r2SCAN+rVV10 predicts that TlV3O6(SeO3)2 [P6_3] has a theoretical lowest direct bandgap including spin-orbit interaction of 2.88 eV.